1. Cd₂MnO₃ (cadmium manganese oxide) (#186): LDA (remark: not the ground state) total magnetic moment 4.82 μB/formula unit
2. FePd2Ni6 (C2/m): PBEsol total magnetic moment 7.40 μB/formula unit
3. AsCl₂Sc₃Se₂ (#71): HSE06+D3 total magnetic moment 0.00 μB/formula unit
4. PSU (#129): PBE total magnetic moment 2.15 μB/formula unit
5. AsRb₂Te₃ (#3): r²SCAN+rVV10 total magnetic moment 0.00 μB/formula unit
6. K2AgBSe4 (P-1): PBE total magnetic moment 0.00 μB/formula unit
7. K3Na3Ba2Sr4Ir18Ge18 (Cmm2): r²SCAN total magnetic moment 0.00 μB/formula unit
8. Cs3As2 (C2/c): r²SCAN+rVV10 total magnetic moment 1.0 μB/formula unit